DFT results

With r²SCAN+rVV10, we obtain for NbBS [#166] a mean interband ε2 from 800 to 2500 nm of 18.

Calculations on Ti2VGa [#123] with r²SCAN yield a mean interband ε2 from 800 to 2500 nm of 30.

Calculations on Er2Mo2C3 [#12] with r²SCAN yield a mean interband ε2 from 800 to 2500 nm of 27.

Calculations on Bi2AuSe2 [#11] with r²SCAN+rVV10 yield a mean interband ε2 from 800 to 2500 nm of 15.

With r²SCAN, we obtain for Y5Ru2Sb [#140] a mean interband ε2 from 800 to 2500 nm of 35.

Calculations on Hf2FeAg [#123] with r²SCAN yield a mean interband ε2 from 800 to 2500 nm of 33.

With r²SCAN, we obtain for Sc2ZnSn2 [#127] a mean interband ε2 from 800 to 2500 nm of 32.

Calculations on La2Ir4InAs3 [P-4m2] with r²SCAN yield a mean interband ε2 from 800 to 2500 nm of 22.

Calculations on ordered IrGa0.75Al0.25 [#123] with r²SCAN yield a mean interband ε2 from 800 to 2500 nm of 27.

Calculations on ScCuAl5 [P4/mmm] with r²SCAN yield a mean interband ε2 from 800 to 2500 nm of 31.

With r²SCAN, we obtain for Zr3Zn2Al4 [#12] a mean interband ε2 from 800 to 2500 nm of 21.

With r²SCAN, we obtain for Zr5Sn2C3 [#166] a mean interband ε2 from 800 to 2500 nm of 26.

With r²SCAN, we obtain for V5Mn4Ir [#123] a mean interband ε2 from 800 to 2500 nm of 34.

With r²SCAN, we obtain for Sr2Mg3AlSn4 [#115] a mean interband ε2 from 800 to 2500 nm of 10.

With r²SCAN, we obtain for ScPd4Au3 [#139] a mean interband ε2 from 800 to 2500 nm of 48.

With r²SCAN, we obtain for NiRh4Pt3 [#139] a mean interband ε2 from 800 to 2500 nm of 74.